{"compound": "orthorhombic diniobium carbide", "space_group": "Pnnm", "method": "LDA", "remark": "doubtful: it includes the strain energy of another functional's geometry", "total-energy difference E − E_P-3m1 [meV atom⁻¹]": -18.67}